DSH+SOC run on K₃Ta₂NbO₉ in P3̄m1, #164 finished: calculated electronic band gap = 4.10 eV
HSE06 run on CeY₃S₆ in P2₁/m, #11 finished: calculated electronic band gap = 1.88 eV
r2SCAN+rVV10 run on RbBaInAs2 in C2/m finished: calculated electronic band gap = 0.36 eV
HSE06 run on Mn₂ThO₆ in C2/m, #12 finished: calculated electronic band gap = 2.20 eV